O3-NaCrO2 (R-3m)
functional: spin-polarised G0W0 from HSE06 (with PBE+U's spin-orbit coupling added)
conduction band edge spin splitting (HSE06+G0W0 with SOC): 0.00 eV
fundamental gap from one-shot GW on top of HSE06 including spin–orbit effects: 5.68 eV
E(lowest empty d) − E<sub>CBM</sub> (G₀W₀/HSE06 + SOC): 0.00 eV